Measurements on SiC (P63mc) find a band gap of 2.86 eV (8H, indirect, exciton gap). At the GFN1-xTB (tight binding) level, 8H-silicon carbide (P63mc starting geometry (form 1)) shows a calculated band gap of 2.16 eV.
According to HSE, CsCdP (space group P63/mmc) has a calculated band gap of 0.96 eV.
At the r²SCAN level, monoclinic Tl$_{4}$BS$_{3}$I (space group Cm, no. 8) shows a calculated band gap of 1.94 eV.
At the r2SCAN+rVV10 level, trigonal magnesium borohydride (space group P-3m1, no. 164) shows a calculated band gap of 5.34 eV.
According to revPBE, tetragonal Mo$_{2}$TaWN$_{2}$ (space group P4mm, no. 99) has a calculated band gap of 0.00 eV.
According to GGA-PBE, Pb2SbVO6 (space group Pmm2) has a calculated band gap of 0.00 eV.
According to an optimally tuned hybrid with spin-orbit coupling, monoclinic Hg$_{2}$InSe$_{3}$I (space group P2$_{1}$, no. 4) has a calculated band gap of 1.64 eV.
Experimentally, SiO2 (quartz, P3121) has a band gap of 9.0 eV (approximate). According to HSE06@PBE, alpha-cristobalite silica (space group P4$_{1}$2$_{1}$2, no. 92) has a calculated band gap of 7.41 eV.
According to r²SCAN, orthorhombic Rb$_{2}$Ni$_{5}$Se$_{5}$ (space group Immm, no. 71) has a calculated band gap of 0.00 eV.
At the HSE level, hexagonal KAgSe (space group P6$_{3}$/mmc, no. 194) shows a calculated band gap of 1.13 eV.
At the HSE level, KSc2InSe4 (space group C2/m) shows a calculated band gap of 1.58 eV.
At the HSE level, tetragonal Cs$_{3}$AuC$_{4}$ (space group I4/mmm, no. 139) shows a calculated band gap of 3.19 eV.
At the GGA-PBEsol level, MgCu2-type SrAl$_{2}$ shows a calculated band gap of 0.00 eV.
At the r²SCAN level, orthorhombic Zr$_{5}$Rh$_{2}$In$_{4}$ (space group Pbam, no. 55) shows a calculated band gap of 0.00 eV.
According to GGA-PBEsol, ZrWC (space group P3m1) (-0.75% biaxial strain in the (11-20) plane) has a calculated band gap of 0.00 eV.
According to HSE06@PBE, SrZnAsF (space group P4/nmm) has a calculated band gap of 1.45 eV.